{"compound": "Eu5Re2O12", "space_group": "C2/m", "method": "r2SCAN", "magnetic moment at the Re site [μ_B]": 0.29}
{"compound": "CsCuCrTeSe2", "space_group": "P21/m", "method": "r2SCAN+rVV10", "magnetic moment at the Cu site [μ_B]": -0.04, "magnetic moment at the Cr site [μ_B]": 2.87, "magnetic moment at the Te site [μ_B]": -0.06}
{"compound": "Li4Pu3ZrSe8", "space_group": "#166", "method": "r2SCAN", "magnetic moment at the Pu site [μ_B]": 4.92, "magnetic moment at the Zr site [μ_B]": 0.28}
{"compound": "NbNiRh2", "space_group": "#123", "method": "r2SCAN", "magnetic moment at the Nb site [μ_B]": -0.10, "magnetic moment at the Ni site [μ_B]": 0.49, "magnetic moment at the Rh site [μ_B]": 0.20}
{"compound": "LaZn3Ti4O12", "space_group": "#204", "method": "r2SCAN+U", "magnetic moment at the Ti site [μ_B]": 0.20}
{"compound": "Eu2VSbO7", "space_group": "#46", "method": "r2SCAN", "magnetic moment at the V site [μ_B]": 0.95}
{"compound": "MnTa3(PO4)6", "space_group": "#1", "method": "r2SCAN+U", "magnetic moment at the Mn site [μ_B]": 3.34}
{"compound": "CeCm3(PO4)4", "space_group": "Cm", "method": "r2SCAN+U", "magnetic moment at the Ce site [μ_B]": -0.95}
{"compound": "CsCrPuO6", "space_group": "#74", "method": "r2SCAN", "magnetic moment at the Cr site [μ_B]": 1.59, "magnetic moment at the Pu site [μ_B]": 1.40}
{"compound": "Cs2NbCl2F4", "space_group": "C2/m", "method": "r2SCAN+rVV10", "magnetic moment at the Nb site [μ_B]": 0.46}
{"compound": "Tl2Rh2USe6", "space_group": "#12", "method": "r2SCAN+rVV10", "magnetic moment at the Rh site [μ_B]": 0.08, "magnetic moment at the U site [μ_B]": 1.80}
{"compound": "MnRh4Al3", "space_group": "Pmmm", "method": "r2SCAN", "magnetic moment at the Mn site [μ_B]": 3.91}
{"compound": "PuHfF7", "space_group": "P21", "method": "r2SCAN", "magnetic moment at the Pu site [μ_B]": 4.39}
{"compound": "Hf4Fe7Si6", "space_group": "#229", "method": "r2SCAN", "magnetic moment at the Hf site [μ_B]": -0.11, "magnetic moment at the Si site [μ_B]": -0.03}
{"compound": "La2FeRu3", "space_group": "R-3m", "method": "r2SCAN", "magnetic moment at the La site [μ_B]": -0.12, "magnetic moment at the Fe site [μ_B]": 2.89, "magnetic moment at the Ru site [μ_B]": 0.55}
{"compound": "In4CrCl7", "space_group": "#12", "method": "r2SCAN+U+rVV10", "magnetic moment at the Cr site [μ_B]": 3.18}
{"compound": "Sr4SnRuO8", "space_group": "P4/mmm", "method": "r2SCAN", "magnetic moment at the Ru site [μ_B]": 1.15}
{"compound": "C5H9EuN2O8", "space_group": "#20", "method": "r2SCAN+rVV10", "magnetic moment at the Eu site [μ_B]": 5.96}
{"compound": "CsSn2VBr8", "space_group": "#2", "method": "r2SCAN+U+rVV10", "magnetic moment at the V site [μ_B]": 1.87}
{"compound": "EuIr2GeSi", "space_group": "I4mm", "method": "r2SCAN", "magnetic moment at the Eu site [μ_B]": 6.72}
{"compound": "Rb3NpF7", "space_group": "Cm", "method": "r2SCAN+U", "magnetic moment at the Np site [μ_B]": 2.60}
{"compound": "MnCoPtGa", "space_group": "#216", "method": "r2SCAN", "magnetic moment at the Mn site [μ_B]": 3.62, "magnetic moment at the Co site [μ_B]": 1.51, "magnetic moment at the Pt site [μ_B]": 0.22, "magnetic moment at the Ga site [μ_B]": -0.07}
{"compound": "Ca4Mg3FeSi8O24", "space_group": "#1", "method": "r2SCAN+U", "magnetic moment at the Fe site [μ_B]": 3.45}
{"compound": "KSr2NpBr8", "space_group": "#10", "method": "r2SCAN+rVV10", "magnetic moment at the Np site [μ_B]": 3.76}
{"compound": "WMoCr2", "space_group": "Fm-3m", "method": "r2SCAN", "magnetic moment at the W site [μ_B]": -0.22, "magnetic moment at the Mo site [μ_B]": -0.26, "magnetic moment at the Cr site [μ_B]": 0.44}
{"compound": "Sc2CoNi", "space_group": "Fm-3m", "method": "r2SCAN", "magnetic moment at the Sc site [μ_B]": -0.18, "magnetic moment at the Co site [μ_B]": 1.38, "magnetic moment at the Ni site [μ_B]": 0.58}
{"compound": "MnFe3N4", "space_group": "I-42m", "method": "r2SCAN", "magnetic moment at the Mn site [μ_B]": -2.88, "magnetic moment at the N site [μ_B]": 0.11}
{"compound": "Y8PdCu2", "space_group": "#12", "method": "r2SCAN", "magnetic moment at the Pd site [μ_B]": 0.05}
{"compound": "MgGaF6", "space_group": "#225", "method": "r2SCAN", "magnetic moment at the F site [μ_B]": 0.16}
{"compound": "LaRhAsO", "space_group": "P4/nmm", "method": "r2SCAN", "magnetic moment at the Rh site [μ_B]": 0.24}
{"compound": "ThPu2O6", "space_group": "#164", "method": "r2SCAN", "magnetic moment at the Pu site [μ_B]": 3.67}
{"compound": "MnRhCuSn", "space_group": "#216", "method": "r2SCAN", "magnetic moment at the Mn site [μ_B]": 3.97, "magnetic moment at the Rh site [μ_B]": 0.16, "magnetic moment at the Sn site [μ_B]": -0.03}